Within WC, IrAl3 (space group P63/mmc) (-3% biaxial strain in the (0001) plane) is found to have a density of states within about 0.2 eV of the Fermi energy of 0.235 states/eV per atom.